DFT results

SrCaBiTaO6 (P21, no. 4) | r2SCAN | net moment 0.00 μB/formula unit
YTe2 (P4/nmm, no. 129) | r2SCAN+rVV10 | net moment 0.00 μB/formula unit